orthorhombic VPd3Pt (Cmcm, No. 63) | r²SCAN | N(E_F) with SOC 0.84 per eV per atom
tetragonal Fe4Pt5Ag (P4/mmm, No. 123) | r²SCAN | N(E_F) with SOC 0.62 per eV per atom